Calculated properties

PBEsol predicts that AlGaBAs$_3$ (space group P3m1) has a cell volume V of 118.2 Å³ and a number of formula units Z of 1. GFN1-xTB (tight binding) gives rocksalt gallium nitride a volume of the unit cell (Z = 4) of 88.11 Å³ and a volume per atom of 11.01 Å³.